{"formula": "sodium calcium lead oxide (Na₂CaPbO₄)", "sg": "P2/c", "xc": "PBE", "crystal density [g/cm³]": 5.30, "energy relative to competing phases [meV atom⁻¹]": 7, "energy of cohesion [eV/atom]": 4.15}
{"formula": "molybdenum gallium boride (MoGaB)", "sg": "Cmmm", "xc": "r2SCAN", "crystal density [g/cm³]": 7.42, "energy of cohesion [eV/atom]": 5.18, "total DOS at the Fermi energy [per eV per atom]": 0.36}
{"formula": "potassium lead fluoride (KPb₅F₁₁)", "sg": "Amm2", "xc": "r2SCAN", "crystal density [g/cm³]": 7.26, "energy relative to competing phases [meV atom⁻¹]": 49, "energy of cohesion [eV/atom]": 4.00}
{"formula": "lithium copper phosphide (Li₄Cu₄P₃)", "sg": "P-3m1", "xc": "r2SCAN", "crystal density [g/cm³]": 4.41, "energy relative to competing phases [meV atom⁻¹]": 47, "energy of cohesion [eV/atom]": 3.37, "total DOS at the Fermi energy [per eV per atom]": 0.31}
{"formula": "LuBiO2Cl2", "sg": "P4mm", "xc": "r²SCAN+rVV10", "crystal density [g/cm³]": 7.89, "energy relative to competing phases [meV atom⁻¹]": 25, "energy of cohesion [eV/atom]": 4.99}
{"formula": "AlO(OH) (aluminium oxyhydroxide)", "sg": "R3m", "case": "treated as non-magnetic", "experimental value": "AlO(OH) (diaspore, α, Pnma): density = 3400 kg/m³ (298 K)", "xc": "PBE", "crystal density [g/cm³]": 3.07, "energy of cohesion [eV/atom]": 5.26}
{"formula": "V₂FeBaNa₂O₈", "sg": "P-3m1", "xc": "r²SCAN+U", "crystal density [g/cm³]": 4.06, "energy relative to competing phases [meV atom⁻¹]": -14}
{"formula": "Cs4Mn3V4O15", "sg": "R3", "xc": "r²SCAN+U", "crystal density [g/cm³]": 3.69, "energy relative to competing phases [meV atom⁻¹]": 54}
{"formula": "nickel vanadium oxide (NiVO₃)", "sg": "R-3", "xc": "r²SCAN+rVV10", "crystal density [g/cm³]": 5.46, "energy relative to competing phases [meV atom⁻¹]": 12}
{"formula": "ordered Hf₀.₅Zr₀.₅", "sg": "P-6m2", "xc": "r2SCAN", "crystal density [g/cm³]": 9.77, "energy relative to competing phases [meV atom⁻¹]": 31, "energy of cohesion [eV/atom]": 6.02, "total DOS at the Fermi energy [per eV per atom]": 0.68}
{"formula": "Li-Pt-Be compound LiPtBe₂", "sg": "Fm-3m", "xc": "r2SCAN", "crystal density [g/cm³]": 8.62, "energy relative to competing phases [meV atom⁻¹]": 19, "energy of cohesion [eV/atom]": 4.24, "total DOS at the Fermi energy [per eV per atom]": 0.29}
{"formula": "wurtzite ZnSe", "sg": "P63mc", "experimental value": "density = 5.28 g/cm³ (wurtzite); ZnSe (F-43m): cohesive energy = 124.5 kcal/mol, or 2.699 eV per atom", "xc": "r2SCAN", "crystal density [g/cm³]": 5.26, "energy relative to competing phases [meV atom⁻¹]": -523, "energy of cohesion [eV/atom]": 2.85}
{"formula": "AgPbSF", "sg": "P4/nmm", "xc": "r²SCAN+rVV10", "crystal density [g/cm³]": 8.16, "energy relative to competing phases [meV atom⁻¹]": 3, "energy of cohesion [eV/atom]": 3.74}
{"formula": "Gd2Ir11B7", "sg": "Pm", "xc": "r2SCAN", "crystal density [g/cm³]": 16.23, "energy of cohesion [eV/atom]": 6.95, "total DOS at the Fermi energy [per eV per atom]": 0.27}
{"formula": "strontium nickel zirconium oxide (Sr₂NiZrO₆)", "sg": "I4/m", "xc": "r2SCAN", "crystal density [g/cm³]": 5.80, "energy of cohesion [eV/atom]": 5.82}
{"formula": "rhombohedral PZO", "sg": "R3c", "experimental value": "PbZrO3 (Pbam): density = 8.3 g/cm³", "xc": "PBEsol", "crystal density [g/cm³]": 8.09}